First-principles data

DD-RSH-CAM run on zeta-Nb2O5, substitutional indium impurity at the niobium site (remark: further charges may be stable) finished: 0–0 transition energy for electron capture starting from charge state -1 = 2.71 eV, relaxation energy E_rel (electron capture, initial charge -1) = 1.81 eV, mean phonon energy ħω for electron capture at q = -1 = 51 meV, lower-bound estimate of the Huang–Rhys parameter S for electron trapping in charge state -1 = 35.5, classical NMP barrier (e⁻ capture, initial charge state -1) = 0.11 eV, photoluminescence peak energy for radiative recombination of a conduction-band electron with the defect in charge state -1 = 0.89 eV
DFT (r2SCAN) run on lanthanum iron silicide (LaFe3Si2) [P6_3/mmc] finished: DOS(EF) = 0.51 per eV per atom
r2SCAN+rVV10 run on cesium gold uranium telluride (CsAuUTe3) [Cmcm] finished: ρ = 7.49 g/cm3
DFT (r2SCAN) run on Cs2Ga2Bi2O [C2/m] finished: electron band mass = 0.21 m_e
DFT (r2SCAN) run on yttrium iron gallium carbide (Y2FeGaC) [P4/mmm] finished: cell volume per atom = 18.6 Å³ per atom
hybrid DFT (HSE06) run on PdNi3ZrHf2As4 [Pm] finished: calculated band gap Eg = 0.00 eV
DFT (r2SCAN) run on calcium hafnium oxide (Ca2Hf3O8) [C2/m], at 300 K finished: cubic anharmonic force as a percentage of the harmonic force at classical thermal displacements = 15, Γ_4ph as a percentage of Γ_total for heat-carrying phonons = 4, wave-like tunneling share of κL in percent = 4
r2SCAN + spin-orbit coupling run on delafossite ScCuO2 [R-3m], electrons finished: absolute Seebeck coefficient S(T = 900 K) at doping level N = 1e+18 cm⁻³ = -748 μV/K, absolute Seebeck coefficient S(T = 900 K) at doping level N = 1e+19 cm⁻³ = -550 μV/K, absolute Seebeck coefficient S(T = 900 K) at doping level N = 1e+20 cm⁻³ = -354 μV/K, absolute Seebeck coefficient S(T = 900 K) at doping level N = 1e+21 cm⁻³ = -175 μV/K
DFT (LDA) run on In-Sn compound In5Sn3 [P4/mmm], substitutional silver impurity at the indium site (site 1 of 3), 1 in 20 (remark: doubtful: it includes the strain energy of another functional's geometry) finished: ΔE_sub = 0.27 eV
AM05 run on B2ClBr5 [Pm] (remark: doubtful) finished: hole effective mass mh* harmonically averaged over directions = 3.010 m_e
r2SCAN+U run on FeMgSi2O6 [C2/c] finished: calculated smallest direct gap = 2.97 eV
r2SCAN + spin-orbit coupling run on Ge2TeSe [Pmc2_1] (remark: The undoped crystal's own electrons and holes change the coefficient by 10 μV/K or more up to 10¹⁹ per cm³ at 600 K and up to 10²⁰ at 900 K, and the second set's often at heavier doping and lower temperature too. Those values hang on the gap, and on giving electrons and holes the same relaxation time. r2SCAN usually makes a gap too narrow. HSE06 gives these bands a gap of 0.36 eV) finished: intrinsic thermopower at 600 K with a scattering rate proportional to the density of states = -44 μV/K, intrinsic thermopower at 900 K with a scattering rate proportional to the density of states = -45 μV/K
DFT (PBEsol) run on Fe-Co-Pt-Ni compound Fe3CoPtNi5 [Pm] finished: calculated band gap Eg = 0.00 eV
hybrid DFT (HSE06) run on cadmium mercury sulfide (CdHgS2) [P-4m2], 4 + 4 superlattice finished: calculated band gap Eg = 1.03 eV
r2SCAN+U run on cadmium manganese oxide (Cd2Mn3O8) [C2/m] finished: O a-axis RMS displacement at 298 K = 0.078 angstrom, square root of the b-axis mean-square displacement of O at 298 K = 0.074 angstrom, root-mean-square displacement of oxygen along the c axis at 298 K = 0.074 angstrom
DFT (r2SCAN) run on erbium cobalt carbide (ErCoC2) [Amm2], neutral erbium-site vacancy, Er-rich finished: E_f = 5.10 eV
r2SCAN+D3(BJ) run on zinc tin fluoride (ZnSnF6) [P312] finished: low-frequency dielectric constant = 6.1
DFT (r2SCAN) run on manganese nickel zinc nitride (MnNi2ZnN) [P4/mmm] finished: first-neighbor distance r(Mn–N) = 1.90 angstrom, first-neighbor distance r(Ni–N) = 1.90 angstrom, first-neighbor distance r(Ni–Zn) = 2.69 angstrom
a thermal average over PBEsol's bands (fitted to HSE06's, with spin-orbit coupling) run on rock-salt SrO [Fm-3m] finished: conductivity effective mass of holes from the HSE06 band structure = 1.671 m_e
r2SCAN+rVV10 run on RhMn3Se8 [P-3m1] finished: formation energy = -0.64 eV atom⁻¹
r2SCAN and r2SCAN+rVV10 run on magnesium cadmium selenide (MgCdSe2) [Cm] finished: optical dielectric constant = 5.17, ionic dielectric constant = 2.82, refractive index = 2.27, birefringence magnitude = 0.014, electronic zero-frequency reflectivity R(0) = 0.151, αel = 15.1 Å³ per formula unit
r2SCAN + spin-orbit coupling run on Ge3Si2O25P6 [P-31c], holes (remark: The holes are so heavy that they may hop rather than move in bands, which the calculation assumes) finished: absolute Seebeck coefficient S(T = 300 K) at doping level N = 1e+18 cm⁻³ = 731 μV/K, absolute Seebeck coefficient S(T = 300 K) at doping level N = 1e+19 cm⁻³ = 533 μV/K, absolute Seebeck coefficient S(T = 300 K) at doping level N = 1e+20 cm⁻³ = 335 μV/K
DFT (r2SCAN) run on cotunnite SrF2 finished: hole effective mass along the b axis = 4.2 m_e, hole effective mass along [001] = 4.6 m_e, a-axis hole effective mass = 6.8 m_e
r2SCAN+rVV10 run on EuCsSiS4 [P2_12_12_1], neutral cesium-site vacancy, Cs-rich finished: E_f = 4.66 eV